Simulation summary

- Co8Si (I4/mmm): r²SCAN number of electrons in occupied 3d states per Co atom 7.8, centre of gravity of the occupied Co 3d states with respect to the Fermi energy -2.95 eV, number of electrons in occupied 3p states per Si atom 3.3, centre of gravity of the occupied Si 3p states with respect to the Fermi energy -5.10 eV
- Ti6C2O (P4_2/mnm): r²SCAN number of electrons in occupied 3d states per Ti atom 2.8, centre of gravity of the occupied Ti 3d states with respect to the Fermi energy -1.84 eV, number of electrons in occupied 2p states per C atom 3.4, centre of gravity of the occupied C 2p states with respect to the Fermi energy -3.63 eV, number of electrons in occupied 2p states per O atom 4.9, centre of gravity of the occupied O 2p states with respect to the Fermi energy -7.50 eV
- CaAu6Sn (P-1): r²SCAN number of electrons in occupied 5d states per Au atom 9.8, centre of gravity of the occupied Au 5d states with respect to the Fermi energy -4.39 eV, number of electrons in occupied 5s states per Sn atom 1.7, centre of gravity of the occupied Sn 5s states with respect to the Fermi energy -7.24 eV, number of electrons in occupied 5p states per Sn atom 2.8, centre of gravity of the occupied Sn 5p states with respect to the Fermi energy -3.84 eV
- Ca2Pt3AgSi4 (P-4m2): r²SCAN number of electrons in occupied 5d states per Pt atom 9.0, centre of gravity of the occupied Pt 5d states with respect to the Fermi energy -4.35 eV, number of electrons in occupied 4d states per Ag atom 9.7, centre of gravity of the occupied Ag 4d states with respect to the Fermi energy -5.86 eV, number of electrons in occupied 3p states per Si atom 3.1, centre of gravity of the occupied Si 3p states with respect to the Fermi energy -3.77 eV
- Th(SO4)(TeO3) (P2_1/c): r²SCAN+rVV10 number of electrons in occupied 5p states per Te atom 1.8, tellurium 5p band centre (filled states only, valence band top at zero) -3.56 eV, number of electrons in occupied 3p states per S atom 1.2, sulfur 3p band centre (filled states only, valence band top at zero) -6.22 eV, number of electrons in occupied 2p states per O atom 4.8, oxygen 2p band centre (filled states only, valence band top at zero) -2.45 eV
- NaTlUS3 (P2_1/m): r²SCAN+rVV10 number of electrons in occupied 3p states per S atom 4.6, centre of gravity of the occupied S 3p states with respect to the Fermi energy -3.13 eV
- Ca2BiFeO6 (C2/m): r²SCAN+U number of electrons in occupied 2p states per O atom 5.2, oxygen 2p band centre (filled states only, valence band top at zero) -2.38 eV
- LaRhIn4 (Pmma): r²SCAN number of electrons in occupied 5s states per In atom 1.0, centre of gravity of the occupied In 5s states with respect to the Fermi energy -6.23 eV, number of electrons in occupied 5p states per In atom 2.0, centre of gravity of the occupied In 5p states with respect to the Fermi energy -3.51 eV
- Ni5CoSe12 (C2/m): r²SCAN+rVV10 number of electrons in occupied 3d states per Ni atom 8.6, centre of gravity of the occupied Ni 3d states with respect to the Fermi energy -2.94 eV, number of electrons in occupied 3d states per Co atom 7.7, centre of gravity of the occupied Co 3d states with respect to the Fermi energy -1.81 eV, number of electrons in occupied 4p states per Se atom 4.3, centre of gravity of the occupied Se 4p states with respect to the Fermi energy -3.66 eV
- Ag2SnTe2 (Pm): r²SCAN+rVV10 number of electrons in occupied 4d states per Ag atom 9.9, silver 4d band centre (filled states only, valence band top at zero) -4.46 eV, number of electrons in occupied 5s states per Sn atom 1.9, tin 5s band centre (filled states only, valence band top at zero) -6.39 eV, number of electrons in occupied 5p states per Sn atom 1.9, number of electrons in occupied 5s states per Te atom 1.8
- La6Ru2Ge (C2/c): r²SCAN number of electrons in occupied 5d states per La atom 2.2, centre of gravity of the occupied La 5d states with respect to the Fermi energy -1.60 eV, number of electrons in occupied 4f states per La atom 0.2, centre of gravity of the occupied La 4f states with respect to the Fermi energy -1.47 eV, number of electrons in occupied 4d states per Ru atom 7.3, centre of gravity of the occupied Ru 4d states with respect to the Fermi energy -2.09 eV
- Ce3Ni4Si4 (Immm): r²SCAN number of electrons in occupied 3p states per Si atom 2.9, centre of gravity of the occupied Si 3p states with respect to the Fermi energy -2.91 eV